DFT results

Within HSE06+D3, MnNb2S4 (Pnnm) is found to have a unit-cell volume of 236.6 Å³, a number of atoms in the cell of 14 and a volume per atom of 16.90 Å³. Within MACE-MPA-0 (machine-learned potential), cubic Sr4SeS3 (Pm-3m) is found to have a cell volume V of 229.9 Å³ and a number of formula units Z of 1. Within r²SCAN+rVV10, rhombohedral Ge2GaSbSe5 (R3m) is found to have a cell volume (hexagonal axes, Z = 3) of 647.8 Å³. Within LDA, tetragonal KAlS2 (P-4m2) is found to have a volume of the unit cell of 99.83 Å³ and a number of formula units Z of 1. Within SevenNet-l3i5 (machine-learned potential), triclinic InGa2AsNSb (P1) is found to have a unit cell volume (Z = 2) of 266.3 Å³ and a volume per atom of 22.19 Å³. monoclinic PbSn5Se6 (C2/m) was studied in PET-OMat-S (machine-learned potential), where its unit cell volume equals 676.0 Å³, its number of formula units Z equals 2 and its volume per atom equals 28.17 Å³. tetragonal FeTiSbO6 (P42nm) was studied in r²SCAN+U+rVV10, where its unit cell volume equals 194.8 Å³ and its number of formula units Z equals 2. Within PBEsol, tetragonal TaNi4P2 (P42/mnm) is found to have a volume of the conventional unit cell (Z = 2) of 159.8 Å³. cubic UPtSn (F-43m) was studied in r²SCAN, where its unit cell volume equals 296.0 Å³, its number of formula units Z equals 4 and its volume per atom equals 24.67 Å³. orthorhombic MgZn2S3 (Imm2) was studied in HSE06, where its volume of the conventional unit cell (Z = 2) equals 250.3 Å³ and its volume per atom equals 20.86 Å³. Within r²SCAN, tetragonal Sr6Cd5 (I4/mmm) is found to have a volume of the conventional unit cell of 769.8 Å³, a number of atoms in the cell of 22 and a volume per atom of 34.99 Å³. rhombohedral CdInPS (R3m) was studied in PBEsol, where its conventional cell volume (hexagonal axes, 12 atoms) equals 300.9 Å³.